DFT results

compound  symmetry  functional  result
hexagonal AsSc$_2$Te  P6$_3$/mmc, no. 194  r2SCAN+rVV10  conventional cell volume 180.6 Å³; number of atoms in the cell 8
Ga6N5P  Cm  MACE-MPA-0 (machine-learned potential)  conventional cell volume 313.0 Å³; number of formula units Z 2
tetragonal Pd2HoSi2  I4/mmm  r2SCAN  cell volume 168.1 Å³; number of atoms in the cell 10
orthorhombic O$_3$Y$_2$  Pbcn, no. 60  PBEsol  conventional cell volume (Z = 4) 276.7 Å³
khibinskite (K$_2$O$_7$Si$_2$Zr)  -  r2SCAN  cell volume V 674.4 Å³; number of atoms in the cell 48
hcp Ta  P6$_3$/mmc, no. 194  mBEEF  volume of the conventional unit cell 35.53 Å³; number of atoms in the cell 2; volume per atom 17.76 Å³
In4SnGeS2  I-4  OFR2  volume of the unit cell 462.3 Å³; number of atoms in the cell 16; volume per atom 28.90 Å³
antifluorite Li$_2$Se  -  PET-OMat (a learned potential that was trained on PBE), at its own relaxed structure and not DFT's  unit-cell volume 215.9 Å³; number of formula units Z 4; volume per atom 17.99 Å³
LaIr2Ga2  I4/mmm  MACE-MPA-0 (machine-learned potential)  conventional cell volume 192.3 Å³; number of formula units Z 2
rhombohedral AuCV$_2$  R3m, no. 160  PBEsol  unit cell volume (hexagonal axes) 145.4 Å³; number of formula units Z 3
cubic FeGaPdRh  F$\bar{4}$3m, no. 216  PBEsol  cell volume V 215.5 Å³; number of atoms in the cell 16; volume per atom 13.47 Å³
monoclinic Rh$_2$S$_5$Zr  C2/m, no. 12  r2SCAN+rVV10  cell volume 558.1 Å³; number of formula units Z 4; volume per atom 17.44 Å³
rhombohedral CTa$_2$Te$_2$  R$\bar{3}$m, no. 166  vdW-DF3-opt2  unit cell volume (hexagonal axes, Z = 3) 300.4 Å³
L12 Pd$_3$Sn  Pm$\bar{3}$m, no. 221  PET-MAD-S 1.6 (machine-learned potential)  conventional cell volume (Z = 1) 64.22 Å³
orthorhombic Co$_4$CuGe$_5$Nb$_3$Ti$_2$  Pnma, no. 62  r2SCAN  volume of the unit cell 840.0 Å³; number of formula units Z 4
orthorhombic BrNTa  Pmmn, no. 59  r2SCAN+rVV10  cell volume V (Z = 2) 114.7 Å³; volume per atom 19.12 Å³
orthorhombic C$_3$FeSc$_3$  Cmcm, no. 63  r2SCAN  volume of the conventional unit cell (Z = 4) 365.4 Å³; volume per atom 13.05 Å³
tetragonal Co$_2$NiW  I$\bar{4}$m2, no. 119  PBEsol  volume of the conventional unit cell 90.77 Å³; number of formula units Z 2
Al5As2P3  R3m  GFN1-xTB (tight binding)  volume of the unit cell (hexagonal axes) 644.7 Å³; number of formula units Z 3
HfTi3O8  Cmmm  GFN1-xTB (tight binding)  cell volume V 232.3 Å³; number of formula units Z 2
LaAlH6  Fm-3m  PBEsol  volume of the conventional unit cell 507.2 Å³; number of formula units Z 4; volume per atom 15.85 Å³
rhombohedral MnSe  R$\bar{3}$m, no. 166  PBE  conventional cell volume (hexagonal axes, Z = 3) 117.6 Å³; volume per atom 19.61 Å³
AlC$_2$Ta$_3$ MAX phase  -  MS-PBEl  unit-cell volume 158.2 Å³; number of formula units Z 2; volume per atom 13.19 Å³
cubic AuK$_3$O  Pm$\bar{3}$m, no. 221  PBEsol  conventional cell volume 141.0 Å³; number of formula units Z 1; volume per atom 28.20 Å³